First-principles data

compound & space group & method & stabilisation energy of the polar phase relative to the non-polar reference [meV per atom] & polarization switching barrier [meV per atom] \\
\hline
Y5V2O12 & P-1 & r2SCAN+U, an upper bound & 0.0 & 0.0 \\